Calculated properties

| formula | space group | system | functional | result |
|---|---|---|---|---|
| Mg2Au4ZnPb | P63/mmc | - | r²SCAN | bulk modulus K 86 GPa |
| A15 V3Co | - | - | MACE-MPA-0 (machine-learned potential) | formation enthalpy -0.18 eV/atom |
| BAlN2 | R3m, rhombohedral | - | r2SCAN+D4 | calculated smallest direct gap 4.529 eV |
| HgZnAs | F-43m, cubic | - | PET-OMat-S (machine-learned potential) | mean atomic volume 23.3 Å³/atom |
| LuScF6 | Fm-3m, cubic | - | r²SCAN | volumetric mass density 3.89 g/cm3; cohesive energy per atom 5.99 eV/atom |
| Cs2TlInF6 | Fm-3m, cubic | - | HSE06, of the electrons alone, at long wavelengths | birefringence magnitude 0.000; optical index n 1.540 |
| Rb4Cd5O7 | C2/c, monoclinic | temperature: 300 | Boltzmann equation in PET-MAD, on a structure that the potential relaxed and DFT didn't | direction-averaged lattice thermal conductivity at 300 K from the phonon BTE with a machine-learning interatomic potential 0.88 W/(m K); κ_L,avg (300 K, isotopically pure, BTE, MLIP) 0.88 W/(m K); MLIP-predicted mean relative line width of the phonon modes at 300 K from the Peierls-Boltzmann equation 5.1 %; proportion of lattice thermal conductivity due to interband phonon tunnelling at 300 K (Boltzmann transport, machine-learned interatomic potential) 40 %; τ_4ph⁻¹/τ_tot⁻¹ for heat-carrying phonons at T = 300 K (machine-learned potential, Boltzmann equation) 11 %; Λ at κ_cum/κ_L = 0.5 (MLP-based phonon BTE, 300 K) 3.7 nm |
| H4POCl | P1, triclinic | - | HSE06 | calculated lowest direct bandgap 5.46 eV |